Computed values

K$_{3}$Sb$_{2}$Cl$_{9}$ (space group P321) / DFT-LDA / unit cell volume 404.4 Å³ / number of atoms in the cell 14 / volume per atom 28.89 Å³
AgF (space group P6$_{3}$/mmc) / DFT (PBEsol) / cell volume V 54.48 Å³ / number of atoms in the cell 4
GdOI (space group Pmmn) / r²SCAN+rVV10 / unit cell volume 165.1 Å³ / number of formula units Z 2
FeNi$_{9}$Cu$_{2}$ (space group P4/mmm) / DFT (PBEsol) / cell volume V (12 atoms) 127.0 Å³
TaNb$_{2}$Ru$_{3}$ (space group P4/mmm) / DFT (PBE) / cell volume (6 atoms) 96.08 Å³
MgCdSn$_{2}$O$_{4}$ (space group Pm) / r2SCAN meta-GGA / cell volume 133.3 Å³ / number of formula units Z 1
Li$_{2}$PbSn (space group P4/mmm) / vdW-DF-cx / cell volume (Z = 1) 85.70 Å³
beta-NiZn (space group Pm-3m) / DFT (PBE) / volume of the conventional unit cell 24.07 Å³ / number of formula units Z 1
MgIn$_{4}$As$_{4}$Se (space group R3m) / HSE06 hybrid DFT / cell volume V (hexagonal axes, Z = 3) 846.5 Å³ / volume per atom 28.22 Å³
delta-FeSe / SevenNet-0 (machine-learned potential) / volume of the unit cell (4 atoms) 63.25 Å³
As$_{2}$S$_{2}$Se (space group R-3m) / rev-vdW-DF2 / cell volume V (hexagonal axes) 319.8 Å³ / number of formula units Z 3
CaPb2WO6 (space group C2/m) / HSE06 hybrid DFT / cell volume 284.8 Å³ / number of atoms in the cell 20
CsCl-type ZrIr / r2SCAN meta-GGA / unit cell volume (Z = 1) 35.68 Å³
NiAs-type CrSb / DFT (PBEsol) / unit cell volume (Z = 2) 79.51 Å³
BaMg$_{3}$In$_{2}$ (space group P6$_{3}$/mmc) / r2SCAN meta-GGA / unit cell volume 347.4 Å³ / number of formula units Z 2 / volume per atom 28.95 Å³
K2GaBiO4 (space group P2/m) / DFT-LDA / volume of the unit cell (Z = 1) 113.9 Å³ / volume per atom 14.24 Å³
Tl2CeP2S7 (space group P21/c) / r²SCANh / unit cell volume 1266 Å³ / number of atoms in the cell 48
NiAu$_{2}$ZrO$_{4}$ (space group C2/c) / r²SCAN+U / volume of the unit cell (Z = 4) 429.4 Å³
MgTlO$_{6}$Br (space group P312) / r2SCAN meta-GGA / unit cell volume 104.0 Å³ / number of formula units Z 1 / volume per atom 11.55 Å³
CsFeTiO$_{4}$ (space group R32) / r²SCAN+U / unit cell volume (hexagonal axes, 42 atoms) 877.8 Å³
MnCo2Ga4 (space group P4/mmm) / r2SCAN meta-GGA / volume of the conventional unit cell 95.62 Å³ / number of formula units Z 1
YSe$_{2}$ (space group P4/nmm) / r2SCAN meta-GGA / volume of the unit cell (Z = 2) 137.6 Å³
LiCuZnSnS$_{4}$ (space group I-4) / r²SCAN+rVV10 / cell volume V 321.9 Å³ / number of formula units Z 2
Pd2Ni2Al (space group I4/mmm) / PET-OMat-S (machine-learned potential) / cell volume V 131.7 Å³ / number of formula units Z 2
InOAt (space group Pmmn) / r²SCAN+rVV10 / volume of the conventional unit cell 151.0 Å³ / number of formula units Z 2
InVO$_{4}$ (space group Cmmm) / DFT (PBE) / cell volume (Z = 2) 139.5 Å³
CsKY$_{2}$Cd$_{2}$N$_{4}$ (space group I-42m) / r2SCAN meta-GGA / unit cell volume 475.5 Å³ / number of formula units Z 2
Ni$_{3}$AuSb$_{8}$ (space group R-3) / r2SCAN meta-GGA / unit cell volume (hexagonal axes, Z = 3) 777.8 Å³ / volume per atom 21.61 Å³
Pd$_{2}$Se$_{3}$S (space group P2$_{1}$) / r²SCAN+rVV10 / conventional cell volume 254.6 Å³ / number of formula units Z 2
Ba$_{2}$TiRuO$_{6}$ (space group Fm-3m) / SevenNet-0 (machine-learned potential) / unit cell volume (40 atoms) 529.6 Å³
Bi$_{2}$Se$_{2}$IBr (space group Pm) / optPBE-vdW / unit-cell volume 214.1 Å³ / number of formula units Z 1
BaAl$_{2}$SnO$_{6}$ (space group R-3) / r2SCAN meta-GGA / unit-cell volume (hexagonal axes, 30 atoms) 427.2 Å³